Computed values

SevenNet-l3i5+D3(BJ) (machine-learned potential) gives a sheet of WMo2S6 [Cm] (2 layers) a cleavage energy of 0.56 J/m².
DFT (PBEsol) predicts that fcc Cu (under 6 GPa) has an elastic constant C44 of 105.2 GPa, a Poisson's ratio (Hill average) of 0.347, a longitudinal speed of sound in a polycrystal of 5.429 km/s, a transverse speed of sound in a polycrystal of 2.628 km/s and an elastic Debye temperature of 395.7 K. In the lab, Cu (Fm-3m) at ambient pressure shows a Poisson's ratio of 0.34 (isotropic), a longitudinal speed of sound of 5.01 km/s (approximate) and a transverse speed of sound of 2270 m/s (298 K, rolled). In the lab, Cu (fcc, Fm-3m) at ambient pressure shows a C44 of 75.5 GPa (single crystal, 298 K) and a Debye temperature of 344 K (0 K, from elastic constants).
WC predicts that white tin (Sn) (biaxially strained by +2.4% in the (001) plane, cell otherwise fixed) (remark: doubtful) has an energy relative to the unstrained cell of 11.94 meV/atom.
HSE06@PBE gives a neutral Zn-on-Mg antisite in MgZn3S2Se2 [P3m1] (32-atom cell) a calculated widest gap near the Fermi level of 2.526 eV and a calculated gap between filled and empty levels of 2.526 eV.
r²SCAN, for the best-conducting or the mean polarisation predicts that HfMoSi [No. 62] has an energy of the lowest plasmon for the best-conducting or the mean polarisation of 20.93 eV.
DFT (r2SCAN) predicts that MnCoSi4 [No. 47] has a largest atomic moment of 0.49 μB, a magnetisation of 0.00 T, a size of the spin polarisation at Fermi level of 0.0 % and a lead of parallel spins over the best other order of -3.4 meV per magnetic atom.
hybrid DFT (HSE06) predicts that a sheet of MoS2 (two monolayers stacked with a 180° twist, sulfur above molybdenum) has a calculated smallest direct gap of 2.363 eV.
DFT (r2SCAN) predicts that InAl5P3As3 [No. 8] (remark: doubtful) has an electron effective mass of 0.34 electron masses.
the Wannier-Mott model (on r²SCAN's masses and permittivity) predicts that LuGaN2 [No. 156] has a calculated binding energy of the exciton that the optical gap counts of 0.04 eV.
DFT (r2SCAN) gives LiBF4 [I-4] a density of 1.75 g/cm³, an energy above competing phases of 14 meV/atom and a cohesive energy of 5.04 eV/atom. In the lab, LiBF4 (P3121) shows a density of 1.967 g/cm³.
MACE-MPA-0 (machine-learned potential) predicts that Ti2CuAl [No. 139] has a lowest optical phonon at the zone centre (negative if imaginary) of 148.1 cm⁻¹.
DFT (PBEsol) predicts that Mo2ZrCN2 [P3m1] has a lowest optical phonon at the zone centre (negative if imaginary) of 103.2 cm⁻¹.